r²SCAN predicts that amorphous W63Ti19Al18 (remark: a learned potential made the glass; some cells are partly ordered; not converged) has a thermopower at 300 K of 3.8 μV/K.